LiNbRhAl [No. 216]; DFT-r2SCAN; total spin moment per formula unit 0.00 μB
ZrPdSi [No. 62]; DFT-r2SCAN; total spin moment per formula unit 0.00 μB
NbReS2Se2 [No. 156]; PBE+D3(BJ); total spin moment per formula unit 0.19 μB
W5SiB2 [No. 140]; DFT-r2SCAN; total spin moment per formula unit 0.00 μB
Li2Mg2Si4O11 [No. 2]; DFT-r2SCAN; total spin moment per formula unit 0.00 μB
Mo2VSe4Te2 [No. 156]; rev-vdW-DF2 (remark: another spin order may be lower); total spin moment per formula unit 0.94 μB
Pb2ReO5 [No. 72]; DFT-PBEsol; total spin moment per formula unit 0.00 μB